Computed values

Task: estimate the DFT (r2SCAN) result for AcAgO3 (Pnma).
Answer: volume of the conventional unit cell 305.4 Å³ and number of formula units Z 4

Q: What does DFT (r2SCAN) give for Na6NHBr2 (Fm-3m)?
A: The cell volume is 855.2 Å³ and the number of formula units Z is 4.

Task: estimate the GFN1-xTB (tight binding) result for tungsten(IV) sulfide (P6_3/mmc).
Answer: unit cell volume (Z = 2) 102.5 Å³

Q: What does Stillinger-Weber (force field) give for Cd3Zn3S4Se2 (P3m1)?
A: The volume of the unit cell (Z = 1) is 278.0 Å³.

Task: estimate the DFT-PBEsol result for Ta8Ru (I4/mmm).
Answer: volume of the conventional unit cell 307.9 Å³, number of formula units Z 2 and volume per atom 17.11 Å³

Q: What does r2SCAN+U give for Na2Mn3O7 (P-1)?
A: The unit cell volume is 274.6 Å³ and the number of formula units Z is 2.

Task: estimate the r2SCAN+U result for CsCoFeF6 (C2/m).
Answer: unit-cell volume (36 atoms) 572.0 Å³

Task: estimate the r2SCAN+rVV10 result for SmHgW2O8 (P-1).
Answer: cell volume 377.0 Å³ and number of formula units Z 2

Q: What does DFT-PBEsol give for TiMoSi (Pnma)?
A: The conventional cell volume is 178.4 Å³ and the number of formula units Z is 4.

Task: estimate the DFT (r2SCAN) result for RuPt3 (P4/mmm).
Answer: unit cell volume (4 atoms) 59.53 Å³

Q: What does PET-OMat-S (machine-learned potential) give for Gd3Pd5RhIn3 (Imm2)?
A: The volume of the unit cell (Z = 2) is 477.2 Å³ and the volume per atom is 19.88 Å³.

Q: What does PET-MAD-S 1.6 (machine-learned potential) give for fluorite-type platinum dialuminide?
A: The cell volume (Z = 4) is 206.9 Å³.

Q: What does DFT-PBEsol give for Sb2Sn2O7 (Fd-3m)?
A: The volume of the unit cell (88 atoms) is 1163 Å³.

Q: What does hybrid DFT (HSE06) give for Cs2Mg3S4 (C222)?
A: The unit cell volume (Z = 2) is 510.1 Å³.

Q: What does DFT (r2SCAN) give for Mg2Pd7Hg3 (I4/mmm)?
A: The cell volume (Z = 2) is 393.4 Å³.

Task: estimate the AM05 result for GaAl2P3 (Imm2).
Answer: unit cell volume 245.9 Å³, number of formula units Z 2 and volume per atom 20.49 Å³